First-principles data

Calculations on B2 TiOs (Pm-3m) with TPSS yield a unit cell volume of 29.18 Å³ and a number of atoms in the cell of 2. Calculations on Ge3SiO8 (C2/m, monoclinic) with WC yield a unit cell volume of 221.0 Å³ and a number of formula units Z of 2. Calculations on FeAgCs2Br6 (Fm-3m, cubic) with r²SCAN+U+rVV10 yield a unit cell volume of 1232 Å³, a number of atoms in the cell of 40 and a volume per atom of 30.80 Å³. Calculations on Sb3AsS4Br4 (P1, triclinic) with r²SCAN+rVV10 yield a unit cell volume (12 atoms) of 319.6 Å³ and a volume per atom of 26.63 Å³.